compound, symmetry, theory, result
Ac2 Hg1 I1 O8, No. 12, r2SCAN, I–O nearest-neighbor distance 1.86 Å; Hg–O nearest-neighbor distance 1.97 Å; Ac–O nearest-neighbor distance 2.47 Å
Sc2TeS, P63/mmc, r2SCAN, Sc–S nearest-neighbor distance 2.59 Å; Sc–Te nearest-neighbor distance 2.96 Å
Cl5 P1 Sr4, No. 71, r2SCAN+rVV10, Sr–Cl nearest-neighbor distance 2.90 Å; Sr–P nearest-neighbor distance 2.97 Å
Ba1 Ga2 Sr2, No. 36, r2SCAN+rVV10, nearest-neighbour spacing d(Ga–Ga) 2.65 Å; Sr–Ga nearest-neighbor distance 3.27 Å; Ba–Ga nearest-neighbor distance 3.36 Å
C1 La3 Se2, No. 15, r2SCAN+rVV10, La–C nearest-neighbor distance 2.54 Å; La–Se nearest-neighbor distance 3.02 Å
GeS, P4/nmm, r2SCAN+rVV10, Ge–S nearest-neighbor distance 2.40 Å
Ag2 Ge1 S4 Sb1, No. 31, r2SCAN, Ge–S nearest-neighbor distance 2.20 Å; Sb–S nearest-neighbor distance 2.51 Å; Ag–S nearest-neighbor distance 2.54 Å
Ga1 Mn2 Zn3, No. 12, r2SCAN, nearest-neighbour spacing d(Zn–Zn) 2.42 Å; Zn–Ga nearest-neighbor distance 2.47 Å; nearest-neighbour spacing d(Mn–Mn) 2.76 Å
Li1 Te4 Zr2, No. 12, r2SCAN+rVV10, Li–Te nearest-neighbor distance 2.89 Å; Zr–Te nearest-neighbor distance 2.90 Å
Ca1 O7 Ti2 Zr1, No. 5, r2SCAN, Ti–O nearest-neighbor distance 1.81 Å; Zr–O nearest-neighbor distance 2.06 Å; Ca–O nearest-neighbor distance 2.23 Å
Y2Rh3IrSi4, P-4m2, r2SCAN, Ir–Si nearest-neighbor distance 2.39 Å; Rh–Si nearest-neighbor distance 2.39 Å; Y–Si nearest-neighbor distance 3.11 Å
MnFe6Al, Cmmm, r2SCAN, Mn–Fe nearest-neighbor distance 2.54 Å; Fe–Al nearest-neighbor distance 2.55 Å; nearest-neighbour spacing d(Fe–Fe) 2.56 Å
Co1 F4 Zn1, No. 14, r2SCAN+U, Co–F nearest-neighbor distance 2.02 Å; Zn–F nearest-neighbor distance 2.02 Å
K2Ce2MnSe6, C2/m, r2SCAN+rVV10, Mn–Se nearest-neighbor distance 2.73 Å; Ce–Se nearest-neighbor distance 2.85 Å; K–Se nearest-neighbor distance 3.28 Å
Al1 Cl6 Li1 Yb1, No. 163, r2SCAN, Al–Cl nearest-neighbor distance 2.34 Å; Li–Cl nearest-neighbor distance 2.52 Å; Yb–Cl nearest-neighbor distance 2.76 Å
Hg2Sb3I, C2/c, r2SCAN+rVV10, Hg–Sb nearest-neighbor distance 2.72 Å; Hg–I nearest-neighbor distance 3.27 Å
BaPtCuAl5, Imm2, r2SCAN, Cu–Al nearest-neighbor distance 2.34 Å; Pt–Al nearest-neighbor distance 2.40 Å; Ba–Cu nearest-neighbor distance 3.38 Å
Ba1 Li1 Sc1 Te3, No. 63, r2SCAN+rVV10, Li–Te nearest-neighbor distance 2.65 Å; Sc–Te nearest-neighbor distance 2.94 Å; Ba–Te nearest-neighbor distance 3.46 Å
BaPbSn2Cl8, P-1, r2SCAN+rVV10, Sn–Cl nearest-neighbor distance 2.59 Å; Pb–Cl nearest-neighbor distance 2.88 Å; Ba–Cl nearest-neighbor distance 3.04 Å
Ta2MoTe6, C2/m, r2SCAN+rVV10, Ta–Te nearest-neighbor distance 2.65 Å; Mo–Te nearest-neighbor distance 2.80 Å
CuRe2O8, P-1, r2SCAN+U+rVV10, Re–O nearest-neighbor distance 1.70 Å; Cu–O nearest-neighbor distance 1.94 Å
Er1 K4 S8 Tb3, No. 166, r2SCAN+rVV10, Er–S nearest-neighbor distance 2.74 Å; Tb–S nearest-neighbor distance 2.76 Å; K–S nearest-neighbor distance 3.16 Å
Ge2 Li1 Sr1, No. 62, r2SCAN, nearest-neighbour spacing d(Ge–Ge) 2.47 Å; Li–Ge nearest-neighbor distance 2.64 Å; Sr–Ge nearest-neighbor distance 3.24 Å
Bi1 Cl6 Cs1 Pb1, No. 149, r2SCAN+rVV10, Bi–Cl nearest-neighbor distance 2.72 Å; Pb–Cl nearest-neighbor distance 2.89 Å; Cs–Cl nearest-neighbor distance 3.43 Å
Al2 Cu5 Fe1, No. 123, r2SCAN, Cu–Al nearest-neighbor distance 2.55 Å; nearest-neighbour spacing d(Cu–Cu) 2.55 Å; Fe–Cu nearest-neighbor distance 2.57 Å
Ca1 Sn2 Sr2, No. 127, r2SCAN, nearest-neighbour spacing d(Sn–Sn) 2.93 Å; Ca–Sn nearest-neighbor distance 3.38 Å; Sr–Sn nearest-neighbor distance 3.48 Å
K3 Np1 Pb2 Te6, No. 12, r2SCAN+rVV10, Np–Te nearest-neighbor distance 3.05 Å; Pb–Te nearest-neighbor distance 3.22 Å; K–Te nearest-neighbor distance 3.47 Å
O13 P4 W1, No. 2, r2SCAN+rVV10, P–O nearest-neighbor distance 1.44 Å; W–O nearest-neighbor distance 1.88 Å
Ti2Pt2Au, P4/mbm, r2SCAN, Ti–Pt nearest-neighbor distance 2.59 Å; Pt–Au nearest-neighbor distance 2.92 Å
V3Ni4Si4, Immm, r2SCAN, Ni–Si nearest-neighbor distance 2.21 Å; V–Si nearest-neighbor distance 2.59 Å
Cu1 Na1 S1 Se2 Zr1, No. 12, r2SCAN, Cu–S nearest-neighbor distance 2.27 Å; Cu–Se nearest-neighbor distance 2.39 Å; Zr–S nearest-neighbor distance 2.60 Å; Zr–Se nearest-neighbor distance 2.70 Å; Na–S nearest-neighbor distance 3.01 Å
La3Y2Ge3, P63/mcm, r2SCAN, La–Ge nearest-neighbor distance 3.07 Å; Y–Ge nearest-neighbor distance 3.20 Å